Computed values

[WC] MgTiPtZn (#216): cell volume (16 atoms) = 245.9 Å³
[EAM (force field)] NiCu₄ (#84): cell volume (Z = 4) = 233.1 Å³, volume per atom = 11.66 Å³
[r2SCAN meta-GGA] Ti4GeSi7 (I212121): cell volume (48 atoms) = 681.1 Å³
[r2SCAN+U] NiMnP₂O₇ (#5): cell volume (22 atoms) = 240.9 Å³
[r2SCAN+rVV10] K2UBr6 (P-31m): cell volume (9 atoms) = 347.5 Å³, volume per atom = 38.61 Å³
[DFT (PBEsol)] BaCaCu2As2 (P-3m1): cell volume = 130.7 Å³, number of formula units Z = 1
[r2SCAN meta-GGA] TlBiHfTiO6 (R3m): cell volume (hexagonal axes) = 417.0 Å³, number of formula units Z = 3
[MACE-MPA-0 (machine-learned potential)] SnHfSi₂O₈ (#47): cell volume (Z = 1) = 122.9 Å³
[r2SCAN meta-GGA] Ba3Pt4In4 (I-43m): cell volume = 604.3 Å³, number of atoms in the cell = 22, volume per atom = 27.47 Å³
[vdW-DF3-opt2] Cu2SiSe3 (Cmc21): cell volume (24 atoms) = 498.5 Å³, volume per atom = 20.77 Å³
[r2SCAN meta-GGA] Cu₃TaSe₂S₂ (#35): cell volume = 347.2 Å³, number of formula units Z = 2
[r2SCAN meta-GGA] Ni2PdCu2 (I4/mmm): cell volume (10 atoms) = 118.4 Å³
[PET-MAD-S 1.6 (machine-learned potential)] InGaAlSb3 (P3m1): cell volume = 186.7 Å³, number of formula units Z = 1, volume per atom = 31.11 Å³
[DFT (PBE)] B1 RbF: cell volume = 189.2 Å³, number of atoms in the cell = 8, volume per atom = 23.66 Å³
[r2SCAN meta-GGA] YNiPd₂H (#123): cell volume = 66.70 Å³, number of formula units Z = 1
[PET-MAD-S 1.6 (machine-learned potential)] MgZnSe₂ (#156): cell volume = 98.18 Å³, number of formula units Z = 1, volume per atom = 24.55 Å³